Computed values

## Ag7AuIn2Sb (space group Cm)
DFT (LDA) results
calculated band gap: 0.00 eV

## LaVS4 (space group P-1)
r2SCAN+rVV10 results
mass density: 4.19 g cm⁻³
signed distance to the hull of all other phases (positive above): 104 meV per atom
cohesive energy: 5.10 eV/atom
N(E<sub>F</sub>): 0.13 per eV per atom

## Rb<sub>3</sub>ClF<sub>2</sub> (space group Immm)
r2SCAN+rVV10 results
electron effective mass: 0.49 m0

## Pd<sub>8</sub>ZnAl<sub>2</sub> (space group Immm)
DFT-r2SCAN results
average net Bader charge per Pd atom: -0.55 e
average net Bader charge per Zn atom: 0.54 e
average net Bader charge per Al atom: 1.92 e

## SrSe<sub>2</sub> (space group I4/mcm)
r2SCAN with spin–orbit coupling results
remark: The undoped crystal's own electrons and holes change the coefficient by 10 μV/K or more up to 10¹⁸ per cm³ at 900 K, and the second set's often at heavier doping and lower temperature too. Those values hang on the gap, and on giving electrons and holes the same relaxation time. r2SCAN usually makes a gap too narrow. HSE06 gives these bands a gap of 1.47 eV
Seebeck coefficient S<sub>a</sub> of the undoped material at 600 K: -74 uV/K
Seebeck coefficient S<sub>a</sub> of the undoped material at 900 K: -66 uV/K
thermopower S (undoped, c direction, 600 K): -83 uV/K
thermopower S (undoped, c direction, 900 K): -34 uV/K

## ordered Mg<sub>0.5</sub>Zn<sub>0.5</sub>Se (space group Pmc2<sub>1</sub>), Zn<sub>Se</sub>, site 2b at 0.5 0.34 0.87
DD-RSH-CAM results
remark: further charges may be stable
charge-state transition level (+1/+2) referenced to the VBM: 2.14 eV
charge-state transition level (+1/+2) under the CBM: 1.66 eV
charge-state transition level (0/+1) referenced to the VBM: 2.63 eV
charge-state transition level (0/+1) under the CBM: 1.17 eV
charge-state transition level (-1/0) referenced to the VBM: 3.40 eV
charge-state transition level (-1/0) under the CBM: 0.40 eV

## K5CaTaP4 (space group Cc)
r2SCAN+rVV10 results
atomic volume: 29.6 Å³ per atom

## YAg<sub>3</sub>Se<sub>3</sub> (space group R-3)
DFT-r2SCAN results
elastic stiffness C15: 5.8 GPa

## Cu<sub>3</sub>WTe<sub>4</sub> (space group P-43m)
r2SCAN+rVV10 results
3d-projected electron count per Cu site in the occupied bands: 9.7
centroid of the occupied Cu 3d PDOS (E<sub>F</sub> = 0): -3.80 eV
5d-projected electron count per W site in the occupied bands: 5.2
centroid of the occupied W 5d PDOS (E<sub>F</sub> = 0): -3.60 eV
5s-projected electron count per Te site in the occupied bands: 1.8
centroid of the occupied Te 5s PDOS (E<sub>F</sub> = 0): -12.54 eV

## La<sub>2</sub>CuIn(321) surface (space group Fm-3m)
DFT-PBEsol results
WF: 2.99 eV

## SrAu<sub>2</sub>Se<sub>2</sub> (space group I4<sub>1</sub>/amd)
r2SCAN+rVV10 results
average net Bader charge per Sr atom: 1.54 e
average net Bader charge per Au atom: -0.05 e
average net Bader charge per Se atom: -0.72 e

## orthorhombic divanadium carbide
DFT-r2SCAN results
ρ<sub>a</sub>(300 K): 45 μΩ cm
ρ (I ∥ b) at 300 K: 74 μΩ cm
ρ (I ∥ c) at 300 K: 41 μΩ cm

## FrLiZnPo<sub>2</sub>(100) surface (space group I-4m2), 6.8 Å film
HISS results
E<sub>vac</sub> − E<sub>VBM</sub>: 4.47 eV

## MoWCo4Ni2 (space group Cmmm), +2.4% biaxial strain in the (010) plane
r2SCAN+rVV10 results
atomic volume: 11.5 Å³ per atom

## C18H18N4O6 (space group P1)
r2SCAN+rVV10 shifted to the HSE06 gap results
calculated absorption onset relative to the band gap: 0.47 eV
direct absorption onset at α = 10 μm⁻¹: 3.16 eV
optical absorption coefficient for vertical transitions at a wavelength of 589 nm: 0.00 per μm
ideal PCE at 0.5 μm absorber thickness (direct transitions only): 6.2 %

## SrMg<sub>2</sub>V<sub>2</sub>O<sub>8</sub> (space group I4<sub>1</sub>cd), at 300 K
DFT-r2SCAN results
percentage ratio of third-order to harmonic forces under classical thermal sampling: 14
percent of heat-carrying phonon scattering due to four-phonon processes: 14
percent of lattice heat conduction due to interband phonon tunneling: 42

## Ba<sub>4</sub>Cr<sub>2</sub>NbS<sub>9</sub> (space group P321)
DFT-r2SCAN results
formation energy from the elements: -1.82 eV/atom

## triclinic CaSi<sub>2</sub>O<sub>5</sub>, Si<sub>i</sub>
r2SCAN with HSE06 band edges results
ZPL position for electron capture by a center of charge +3: 3.71 eV
relaxation energy for electron capture in charge state +3: 1.87 eV
average phonon energy for electron capture in charge state +3: 67 meV
Huang–Rhys factor S (lower bound, electron capture, q = +3): 28.0
classical electron capture barrier for charge state +3: 0.45 eV
peak emission energy E<sub>em</sub> for electron capture at charge +3 (if radiative): 1.84 eV

## (P<sub>3</sub>N<sub>5</sub>H<sub>5</sub>Cl<sub>4</sub>)(P<sub>2</sub>O<sub>2</sub>NCl<sub>4</sub>) (space group P-1)
r2SCAN+rVV10 results
atomic volume: 17.6 Å³ per atom

## HfH<sub>2</sub>S (space group R3m)
r2SCAN shifted to the HSE06 gap results
ordinary-ray index of refraction at a wavelength of 589 nm: 3.02
real part of the refractive index for E ∥ c at 589 nm: 3.37

## YAgTeSe (space group P2<sub>1</sub>)
DFT-HSE06 results
calculated direct gap E<sub>g</sub>^dir: 1.44 eV
calculated E<sub>gap</sub> with SO coupling: 1.37 eV
calculated SOC-corrected minimum direct gap: 1.37 eV

## Ni(111) in contact with LaAlO<sub>3</sub>(10−10)
r2SCAN+rVV10 results
equilibrium interfacial distance d<sub>0</sub>: 1.29 angstrom

## GaMoO<sub>3</sub> (space group C2/c)
r2SCAN+U results
calculated band gap: 2.21 eV

## ScHfZr (space group I4mm)
DFT-r2SCAN results
reflectivity for light of wavelength 450 nm: 50 %
reflectivity for light of wavelength 550 nm: 49 %
reflectivity for light of wavelength 633 nm: 54 %
reflectivity for light of wavelength 650 nm: 55 %

## Ba2U2O7 (space group Imma)
DFT-r2SCAN results
remark: the magnetic order is undecided
magnetic moment per atom: 0.00 μB/atom

## ZnZrN<sub>2</sub> (space group I4<sub>1</sub>/amd)
r2SCAN+rVV10 results
mass density: 6.68 g cm⁻³
signed distance to the hull of all other phases (positive above): 68 meV per atom
cohesive energy: 5.42 eV/atom

## Sc<sub>2</sub>RhGa<sub>3</sub> (space group P6<sub>3</sub>/mmc)
SG4 results
remark: doubtful: the average over energy may be far from the value at the Fermi level itself, and can even change the other way
density of states N(E) averaged over approximately E<sub>F</sub> ± 0.4 eV: 0.653 states/eV per atom

## cesium persulfate (space group P2<sub>1</sub>/c)
DFT-r2SCAN results
remark: without LO-TO splitting
highest optical phonon frequency at Γ: 1311 1/cm

## LiFePtO<sub>4</sub> (space group Imma)
r2SCAN+U results
antiferromagnetic transition temperature: 36 K
mean-field ordering temperature: 90 K
paramagnetic Curie temperature θ<sub>p</sub>: 55 K
energy width of the spin-wave spectrum: 20 meV
highest magnon speed: 1.4 km s⁻¹
min. magnon speed: 0.50 km s⁻¹

## Y<sub>4</sub>AgZn<sub>3</sub> (space group R-3m)
r2SCAN+rVV10 results
shear modulus: 35 GPa
Young's modulus of elasticity: 90 GPa

## ordered Hf<sub>0.5</sub>Zr<sub>0.5</sub>As (space group R-3m), spin-orbit: if heavy
the Boltzmann equation for a metal (r2SCAN, scaled by Ziman's formula, with PBEsol's spin-orbit correction) results
Ziman resistivity ρ<sub>e</sub>-ph at T = 77 K (r²SCAN plus SOC correction, if any): 9.52 μΩ cm

## Ba3SmInS6 (space group R-3c), at 600 K
r2SCAN+rVV10 results
frequency below which phonons contribute 50% of κ<sub>L</sub> in 100 nm grains: 44 1/cm
frequency below which phonons contribute 90% of κ<sub>L</sub> in 100 nm grains: 150 1/cm